[r2SCAN + SOC] AsHNa2Zn (space group No. 11): SOC-induced valence-band spin splitting = 0.00 meV, k-linear spin-splitting coefficient of the valence band = 0.00 eV Å, spin splitting of the conduction band = 0.00 meV, spin-splitting strength α in the conduction band = 0.00 eV Å
[r2SCAN] Zr2As (space group I4/mmm), -1% uniaxial strain along [001] (remark: without LO-TO splitting): ω_max(Γ) = 277 cm^-1